DFT results

crystal; symmetry; method; result
HfSc2O4; Cmmm, no. 65; PBEsol; "unit cell volume 170.0 Å³; number of formula units Z 2; volume per atom 12.14 Å³"
SnSiO4; C222_1, no. 20; MACE-MPA-0 (machine-learned potential); "volume of the conventional unit cell 430.3 Å³; number of formula units Z 4"